monoclinic Cs₃SrCr₂Cl₉ (C2) was studied in r²SCAN+U+rVV10, where its calculated energy band gap equals 0.84 eV.

Within HSE06 hybrid DFT, rhombohedral Ge₅SSe₃Te (R3m) is found to have a calculated energy band gap of 0.51 eV.